| compound | symmetry | functional | splitting between the lowest CB and the next like-spin CB [eV] | valence-band hole effective mass [mₑ] | mh* (DOS) [mₑ] | effective density of states for holes at room temperature [cm⁻³] | energy offset ΔE to the next same-spin valence band [eV] |
|---|---|---|---|---|---|---|---|
| rhombohedral FeF3 | R-3c | r²SCAN+U | 0.00 | 2.8 | 7.0 | 4.7e+20 | 0.06 |